Cd2MgSeTe2 (P1) | HSE06 | hole mass (harmonic mean over directions) 0.353 m_e | energy of mixing from MgCd2Te3 and MgCd2Se3 in the Cc structure 13.17 meV/atom
BaHf2O6Pb (Fm-3m) | r²SCAN (remark: doubtful) | hole mass (harmonic mean over directions) 1.621 m_e
GaS2 (P-1), sheet, 1 layer | rVV10 | hole mass (harmonic mean over directions) 2.833 m_e
AgAlSc4Se8 (P-42m), +2.4% strain applied along the [100] axis | LDA | hole mass (harmonic mean over directions) 1.387 m_e